First-principles data

1. LaRhPd$_{2}$Al$_{4}$ (space group R-3m): r2SCAN E above hull 89 meV per atom, cohesive energy per atom 4.85 eV atom⁻¹, total density of states (TDOS) at E$_{F}$ 0.42 per eV per atom, γ$_{bare}$ 7.84 mJ/(mol K²), mass density 6.48 g/cc
2. MgHf$_{2}$S$_{4}$ (space group C2/m): r2SCAN E above hull 62 meV per atom, cohesive energy per atom 5.43 eV atom⁻¹, total density of states (TDOS) at E$_{F}$ 0.36 per eV per atom, γ$_{bare}$ 5.88 mJ/(mol K²), mass density 6.14 g/cc, formation energy E$_{f}$ calculated with spin–orbit coupling (SOC) -1.675 eV atom⁻¹
3. Y$_{6}$Ge$_{2}$Te$_{3}$Se (space group C2/m): r2SCAN+rVV10 E above hull 7 meV per atom, cohesive energy per atom 5.30 eV atom⁻¹, total density of states (TDOS) at E$_{F}$ 0.33 per eV per atom, γ$_{bare}$ 9.4 mJ/(mol K²), mass density 5.85 g/cc, formation energy E$_{f}$ calculated with spin–orbit coupling (SOC) -1.594 eV atom⁻¹
4. rock-salt HgSe (space group Fm-3m): r2SCAN E above hull 144 meV per atom, cohesive energy per atom 1.61 eV atom⁻¹, total density of states (TDOS) at E$_{F}$ 0.59 per eV per atom, γ$_{bare}$ 2.78 mJ/(mol K²), mass density 9.83 g/cc, formation energy E$_{f}$ calculated with spin–orbit coupling (SOC) -0.119 eV atom⁻¹ [experimental value: HgSe (F-43m): cohesive energy = 1.82 eV per atom (298 K); HgSe (tiemannite, F-43m): density = 8.266 g/cm³; HgSe (α, F-43m): formation enthalpy = -57 kJ/mol (298.15 K, evaluated from vapour pressure, emf and solubility data)]
5. ScV$_{3}$B$_{8}$ (space group P6/mmm): r2SCAN E above hull 0.0 meV per atom, cohesive energy per atom 6.46 eV atom⁻¹, total density of states (TDOS) at E$_{F}$ 0.29 per eV per atom, γ$_{bare}$ 8.2 mJ/(mol K²), mass density 4.77 g/cc
6. La2PN4 (space group Pnma): r2SCAN E above hull 26 meV per atom, cohesive energy per atom 5.65 eV atom⁻¹, total density of states (TDOS) at E$_{F}$ 0.42 per eV per atom, γ$_{bare}$ 7.00 mJ/(mol K²), mass density 6.15 g/cc
7. Sr2Rh3CuSn4 (space group P-4m2): r2SCAN E above hull 42 meV per atom, cohesive energy per atom 4.26 eV atom⁻¹, total density of states (TDOS) at E$_{F}$ 0.54 per eV per atom, γ$_{bare}$ 12.7 mJ/(mol K²), mass density 7.61 g/cc, formation energy E$_{f}$ calculated with spin–orbit coupling (SOC) -0.568 eV atom⁻¹
8. Co$_{2}$NiPd$_{8}$ (space group C2/m): r2SCAN E above hull 27 meV per atom, cohesive energy per atom 4.26 eV atom⁻¹, total density of states (TDOS) at E$_{F}$ 0.69 per eV per atom, γ$_{bare}$ 18.0 mJ/(mol K²), mass density 11.01 g/cc
9. NiAlGe (space group F-43m): r2SCAN E above hull 30 meV per atom, cohesive energy per atom 4.46 eV atom⁻¹, total density of states (TDOS) at E$_{F}$ 0.33 per eV per atom, γ$_{bare}$ 2.34 mJ/(mol K²), mass density 6.02 g/cc
10. Ca4Au10In3 (space group Cmce): r2SCAN E above hull 0.0 meV per atom, cohesive energy per atom 3.60 eV atom⁻¹, total density of states (TDOS) at E$_{F}$ 0.29 per eV per atom, γ$_{bare}$ 11.7 mJ/(mol K²), mass density 11.54 g/cc, formation energy E$_{f}$ calculated with spin–orbit coupling (SOC) -0.667 eV atom⁻¹
11. Ti$_{4}$CuSi$_{4}$ (space group C2/m): r2SCAN E above hull 12 meV per atom, cohesive energy per atom 5.30 eV atom⁻¹, total density of states (TDOS) at E$_{F}$ 0.45 per eV per atom, γ$_{bare}$ 9.54 mJ/(mol K²), mass density 4.68 g/cc
12. Mg$_{2}$IrAg$_{2}$ (space group I4/mmm): r2SCAN E above hull 4 meV per atom, cohesive energy per atom 3.51 eV atom⁻¹, total density of states (TDOS) at E$_{F}$ 0.28 per eV per atom, γ$_{bare}$ 3.25 mJ/(mol K²), mass density 9.22 g/cc, formation energy E$_{f}$ calculated with spin–orbit coupling (SOC) -0.241 eV atom⁻¹
13. YZn$_{2}$Ge$_{2}$ (space group Cmcm): r2SCAN E above hull 82 meV per atom, cohesive energy per atom 3.37 eV atom⁻¹, total density of states (TDOS) at E$_{F}$ 0.26 per eV per atom, γ$_{bare}$ 3.10 mJ/(mol K²), mass density 6.60 g/cc
14. VCo$_{6}$Ga$_{5}$ (space group Cmmm): r2SCAN E above hull 10 meV per atom, cohesive energy per atom 4.16 eV atom⁻¹, total density of states (TDOS) at E$_{F}$ 0.35 per eV per atom, γ$_{bare}$ 10.0 mJ/(mol K²), mass density 8.89 g/cc
15. Ta$_{4}$Nb$_{7}$ (space group P-1): r2SCAN E above hull 4 meV per atom, cohesive energy per atom 6.99 eV atom⁻¹, total density of states (TDOS) at E$_{F}$ 1.33 per eV per atom, γ$_{bare}$ 34.5 mJ/(mol K²), mass density 11.5 g/cc, formation energy E$_{f}$ calculated with spin–orbit coupling (SOC) -0.003 eV atom⁻¹
16. Pd$_{5}$RhTe$_{12}$ (space group C2/m): r2SCAN+rVV10 E above hull 30 meV per atom, cohesive energy per atom 3.57 eV atom⁻¹, total density of states (TDOS) at E$_{F}$ 0.39 per eV per atom, γ$_{bare}$ 16.6 mJ/(mol K²), mass density 7.83 g/cc, formation energy E$_{f}$ calculated with spin–orbit coupling (SOC) -0.339 eV atom⁻¹
17. Ir$_{2}$WAl (space group P4/mmm): r2SCAN E above hull 5 meV per atom, cohesive energy per atom 7.12 eV atom⁻¹, total density of states (TDOS) at E$_{F}$ 0.21 per eV per atom, γ$_{bare}$ 1.96 mJ/(mol K²), mass density 17.48 g/cc, formation energy E$_{f}$ calculated with spin–orbit coupling (SOC) -0.641 eV atom⁻¹
18. Ba2Au4In3Sn (space group P-4m2): r2SCAN E above hull 14 meV per atom, cohesive energy per atom 3.47 eV atom⁻¹, total density of states (TDOS) at E$_{F}$ 0.55 per eV per atom, γ$_{bare}$ 13.0 mJ/(mol K²), mass density 9.59 g/cc, formation energy E$_{f}$ calculated with spin–orbit coupling (SOC) -0.651 eV atom⁻¹
19. Mg3Cu8Zn (space group R3m): r2SCAN E above hull 25 meV per atom, cohesive energy per atom 3.24 eV atom⁻¹, total density of states (TDOS) at E$_{F}$ 0.38 per eV per atom, γ$_{bare}$ 10.7 mJ/(mol K²), mass density 6.53 g/cc
20. LaCrGe$_{3}$ (space group P6$_{3}$/mmc): r2SCAN E above hull 4 meV per atom, cohesive energy per atom 4.31 eV atom⁻¹, total density of states (TDOS) at E$_{F}$ 0.27 per eV per atom, γ$_{bare}$ 3.15 mJ/(mol K²), mass density 6.85 g/cc
21. SnSi$_{23}$ (space group Pm-3n): r2SCAN E above hull 150 meV per atom, cohesive energy per atom 4.46 eV atom⁻¹, total density of states (TDOS) at E$_{F}$ 0.19 per eV per atom, γ$_{bare}$ 10.8 mJ/(mol K²), mass density 2.39 g/cc, formation energy E$_{f}$ calculated with spin–orbit coupling (SOC) 0.151 eV atom⁻¹
22. AgMg3S4 (space group Pm-3m): r2SCAN E above hull 23 meV per atom, cohesive energy per atom 3.74 eV atom⁻¹, total density of states (TDOS) at E$_{F}$ 0.14 per eV per atom, γ$_{bare}$ 2.64 mJ/(mol K²), mass density 3.61 g/cc
23. HoRe2 (space group P63/mmc): r2SCAN (remark: 4f levels left out) E above hull 0.0 meV per atom, total density of states (TDOS) at E$_{F}$ 0.71 per eV per atom, γ$_{bare}$ 4.98 mJ/(mol K²), mass density 16.22 g/cc, formation energy E$_{f}$ calculated with spin–orbit coupling (SOC) -0.304 eV atom⁻¹
24. Cs$_{7}$Np$_{3}$O$_{6}$Cl$_{12}$ (space group I-43d): r2SCAN+rVV10 E above hull 0.0 meV per atom, cohesive energy per atom 4.43 eV atom⁻¹, total density of states (TDOS) at E$_{F}$ 0.54 per eV per atom, γ$_{bare}$ 35.8 mJ/(mol K²), mass density 4.36 g/cc